Calculated properties

BaLu2O4 in Fd-3m by r2SCAN -> Fröhlich coupling constant α for electrons 1.94, polaron binding energy E_pol (electron) 122 meV, effective mass of the electron polaron 0.60 mₑ, Fröhlich polaron coupling constant for holes 3.84, E_bind of the hole polaron 247 meV, hole effective mass including the polaron correction 3.9 mₑ
Ba2Zn2GeSi in P-6m2 by r2SCAN -> Drude plasma energy ħΩ_p 1.95 eV, Fermi-surface rms average of v_F 4.71 ×10⁵ m/s, product of resistivity and mean free path 63.0 ×10⁻¹⁶ Ω m², smallest principal plasma frequency 1.13 eV, max. plasma freq. 2.26 eV, resistivity–mean free path product along the best axis 48.7 ×10⁻¹⁶ Ω m²
YSc2Au4Zn in R-3m by r2SCAN -> DOS(E_F) 0.39 per eV per atom
Li2Mg5S6 in P42/nmc by r2SCAN -> calculated bandgap energy 3.86 eV
Ba3PbNiCrRe2O12 in R3m by r2SCAN -> maximum magnetic moment on an individual atom 2.22 μB, saturation magnetic polarisation J_s 0.09 T, magnitude of the spin polarization at the Fermi level 100 %, energy change from FM to the most stable non-FM ordering -11 meV per magnetic atom
SrCa2Al2As4 in C2/m by WC (remark: doubtful: it includes the strain energy of another functional's geometry) -> E_form -0.96 eV per atom
CsNaAsCl6 in P312 by HSE06 -> calculated bandgap energy 1.02 eV
Hf4Ru3Rh in I4/mmm by r2SCAN -> ε_1 at 633 nm 3.2, imaginary permittivity ε″ at 633 nm 18
Y2Rh6B in Fm-3m by r2SCAN -> first-neighbor distance r(Rh–B) 2.10 Å, first-neighbor distance r(Y–Rh) 2.89 Å
RuIn3 in P42/mnm, substitutional germanium on the indium site (GeIn), 4c position, (x, y, z) = (0, 0.5, 0), growth chemical potentials minimizing the defect's E_form by r2SCAN with HSE06 band edges (remark: further charges may be stable) -> E_f(q = +1, E_F = E_VBM) -0.10 eV, E_f(q = 0, E_F = E_VBM) 0.46 eV
CaAg2Au4Sn in R-3m by r2SCAN -> DOS(E_F) 0.24 per eV per atom
Ba2Mg4In3Ga in P-4m2 by r2SCAN -> spectral reflectance R(λ) at 450 nm 51 %, spectral reflectance R(λ) at 550 nm 47 %, spectral reflectance R(λ) at 633 nm 51 %, spectral reflectance R(λ) at 650 nm 51 %
Ti2Se3 in R-3c by MACE-MPA-0 (machine-learned potential) -> lowest Γ-point phonon frequency excluding acoustic modes (imaginary reported as negative) 60.54 cm⁻¹
La4CoAu2 in C2/m by r2SCAN -> E_form -0.49 eV per atom
YTaCo4B4 in P4/mmm by r2SCAN -> average Y Bader charge 1.75 e, average Ta Bader charge 1.71 e, average Co Bader charge -0.23 e, average B Bader charge -0.63 e
MgCdSi2As4 in I-4 by an optimally tuned hybrid (PBE-based) -> tuned short-range exact-exchange mixing parameter 27.1 %, position variance ⟨r²⟩ − ⟨r⟩² of the tuning Wannier function 3.28 Å²
VH2(111) (Fm-3m) on a ZrS2(0001) (P-3m1) substrate by r2SCAN+rVV10 (remark: this method failed a lab check: work of separation) -> W_sep 0.64 J m⁻²
ThRuSi3 in I4mm by PBEsol with spin–orbit coupling -> electrical resistivity along the a axis at 300 K 33 μΩ·cm, resistivity ρ_c at T = 300 K 26 μΩ·cm
TaNb2Sn in Ama2 by r2SCAN -> Drude plasma energy ħΩ_p 3.39 eV, Fermi-surface rms average of v_F 2.59 ×10⁵ m/s, product of resistivity and mean free path 12.0 ×10⁻¹⁶ Ω m², smallest principal plasma frequency 3.26 eV, max. plasma freq. 3.57 eV, resistivity–mean free path product along the best axis 11.3 ×10⁻¹⁶ Ω m²
Rb3NaMg2Br8 in P-3m1 by r2SCAN with spin–orbit coupling -> energy separation of the spin-split valence bands 0.00 meV, linear spin-splitting coefficient for holes 0.00 eV Å, conduction-electron spin splitting 0.00 meV, conduction-band spin-splitting coefficient α 0.00 eV Å
Y6In5Sn in Immm by r2SCAN -> L* value 82, CIELAB a* 0.00, colour coordinate b* -1, chroma (C*_ab) 1
TiPd4Sn in C2/m by r2SCAN -> volume-normalised absorption cross-section of a small spherical particle in water over 400–700 nm 10 μm²/μm³, volume-normalised absorption cross-section of a small spherical particle in water over 700–1350 nm 4.7 μm²/μm³
NaBiGeTe3 in P3m1 by HSE06 -> calculated minimum direct energy gap 1.52 eV
SrCu6Si2 in P4/mmm by r2SCAN -> DOS(E_F) 0.29 per eV per atom
Sr(NO3)2 in Pa-3, substitutional yttrium on the strontium site (YSr) by DD-RSH-CAM -> E(+1/0) - E_VBM 6.04 eV, E_CBM - E(+1/0) 3.22 eV, E(0/−1) - E_VBM 7.66 eV, E_CBM - E(0/−1) 1.61 eV
CaY2SnN in P4/mmm by r2SCAN (remark: metallic, and in good metals electrons carry most of the heat) -> electronic thermal conductivity from the Wiedemann–Franz law at 300 K 20 W m⁻¹ K⁻¹, B/G 1.33, longitudinal elastic wave velocity (v_l) 5.66 km s⁻¹, shear sound velocity 3.47 km s⁻¹, mean sound velocity v_m 3.83 km s⁻¹, Debye temperature 405 K, glass limit of κ_lat 0.89 W m⁻¹ K⁻¹
W2B3 (100) in Imm2, slab thickness = 6.1 Å by PBEsol -> DOS within ~0.2 eV of E_F 0.302 states/eV per atom
PdRhTe in Pnma by r2SCAN -> K_0 142 GPa
WV3C4 in P-6m2 by PET-OMAD-S (machine-learned potential) -> lowest Γ-point phonon frequency excluding acoustic modes (imaginary reported as negative) 192.4 cm⁻¹
Tl2TaBr4Cl2 in C2/m by r2SCAN+rVV10 shifted to the HSE06 gap -> calculated onset energy in excess of the band gap E_g 0.16 eV, absorption threshold for vertical transitions at α = 10 μm⁻¹ 2.56 eV, α_dir(589 nm) 0.66 per μm, ideal solar cell efficiency η (thickness L = 0.5 μm, direct absorption) 14.3 %
AlB2N3 in Cm, under biaxial strain of +2% in the (001) plane by HSE06 -> calculated bandgap energy 4.01 eV
AgBi2F8 in C2/m by r2SCAN -> calculated bandgap energy 0.50 eV